RbSnH (P21/m) by r2SCAN+rVV10 → unit cell volume 178.4 Å³, number of atoms in the cell 6
Mg2AsN3 (Cmc21) by r²SCAN → conventional cell volume (Z = 4) 287.3 Å³
GaKH2 (Cmcm) by r²SCAN → unit cell volume (16 atoms) 287.7 Å³
BeZn4SeTe4 (Imm2) by r²SCAN → unit cell volume 522.0 Å³, number of formula units Z 2
Au4Nb (I4/mmm) by r²SCAN → unit cell volume 175.2 Å³, number of atoms in the cell 10
NaSrP (P-62m) by PET-OMAD-S (machine-learned potential) → volume of the conventional unit cell 222.6 Å³, number of atoms in the cell 9
V2CrMn (Fm-3m) by rev-vdW-DF2 → unit cell volume 189.6 Å³, number of atoms in the cell 16
Al4ScSb2P3 (P1) by GGA-PBEsol → unit-cell volume (10 atoms) 243.6 Å³, volume per atom 24.36 Å³
BiSbSe2I2 (P21/m) by PBE+D3 → conventional cell volume 405.7 Å³, number of formula units Z 2
VMg2O4 (I41/amd) by r2SCAN+U → unit cell volume (28 atoms) 288.7 Å³
Pt3Sm3Ca2 (P63/mcm) by r²SCAN → unit cell volume (Z = 2) 395.5 Å³
Rh2ThAs (Pnma) by r²SCAN → conventional cell volume 295.8 Å³, number of formula units Z 4, volume per atom 18.49 Å³
Ga5Rh3 (P-1) by r²SCAN → unit cell volume 239.5 Å³, number of atoms in the cell 16
BaSeWO6 (P3) by GGA-PBEsol → cell volume V (9 atoms) 140.7 Å³
ScPdCu (I4mm) by PET-MAD-S 1.6 (machine-learned potential) → volume of the conventional unit cell (Z = 2) 94.97 Å³
YAlO3 (R-3c) by GGA-PBEsol → volume of the unit cell (hexagonal axes, Z = 6) 301.4 Å³